Simulation summary

Task: estimate the r2SCAN+rVV10 result for K2SbAs3Te2 (P21/m, #11).
Answer: unit cell volume 530.4 Å³ and number of atoms in the cell 16

Q: What does DFT-PBEsol give for Ba2SSe (R-3m)?
A: The unit cell volume (hexagonal axes) is 400.5 Å³, the number of formula units Z is 3 and the volume per atom is 33.38 Å³.